{"compound": "LaRhSiN", "space_group": "P4/nmm", "method": "r²SCAN-L", "cell volume V [Å³]": 132.0, "number of formula units Z": 2}
{"compound": "Ru2AlO4", "space_group": "Fd-3m", "method": "GGA-PBEsol", "cell volume V [Å³]": 578.8, "number of formula units Z": 8, "volume per atom [Å³]": 10.34}
{"compound": "Rb2MgCdF6", "space_group": "Fm-3m", "method": "SevenNet-l3i5 (machine-learned potential)", "cell volume V [Å³]": 636.4, "number of formula units Z": 4, "volume per atom [Å³]": 15.91}
{"compound": "Sr2Pt3LiSb4", "space_group": "P-4m2", "method": "GGA-PBEsol", "cell volume V (Z = 1) [Å³]": 230.7}
{"compound": "K2S2", "space_group": "P-62m", "method": "r²SCAN+rVV10", "cell volume V (Z = 3) [Å³]": 357.2}
{"compound": "ordered Sn0.125Si0.875", "space_group": "P-43m", "method": "PET-OMat-S (machine-learned potential)", "cell volume V [Å³]": 176.4, "number of atoms in the cell": 8}
{"compound": "CoPd2Ni3", "space_group": "C2", "method": "GGA-PBEsol", "cell volume V (12 atoms) [Å³]": 143.8}
{"compound": "BaRuAsF", "space_group": "P4/nmm", "method": "r²SCAN", "cell volume V [Å³]": 164.4, "number of atoms in the cell": 8, "volume per atom [Å³]": 20.55}